{"formula": "barium diazenide (BaN₂)", "sg": "#139", "xc": "PBEsol", "unit-cell volume (6 atoms) [Å³]": 106.4}
{"formula": "tetragonal hafnium(IV) oxide", "xc": "r2SCAN", "unit-cell volume [Å³]": 66.56, "number of atoms in the cell": 6}
{"formula": "Sn₂GeSi", "sg": "#6", "xc": "MACE-MPA-0 (machine-learned potential)", "unit-cell volume [Å³]": 451.0, "number of formula units Z": 4}
{"formula": "CoPt₄", "sg": "#139", "xc": "MACE-MPA-0 (machine-learned potential)", "unit-cell volume [Å³]": 148.8, "number of atoms in the cell": 10}
{"formula": "Ni₅AuIn₉", "sg": "#157", "xc": "HSE12s", "unit-cell volume [Å³]": 273.6, "number of atoms in the cell": 15}
{"formula": "CuRuCo₄Ni₄", "sg": "#10", "xc": "HSE06", "remark": "doubtful: the cell isn't fully relaxed", "unit-cell volume (10 atoms) [Å³]": 118.4}
{"formula": "KLiThBr₆", "sg": "#163", "xc": "r²SCAN+rVV10", "unit-cell volume (18 atoms) [Å³]": 620.5}
{"formula": "K₂HgPu₃O₁₂", "sg": "#2", "xc": "r²SCAN+U", "unit-cell volume (18 atoms) [Å³]": 315.2}